Computed values

r2SCAN+rVV10 predicts that a (010) slab of orthorhombic Ca2YGaTe5 (Cmc21) (outermost layer Te, subsurface Te, from the bulk band edges) has an E_vac − E_CBM of 4.82 eV.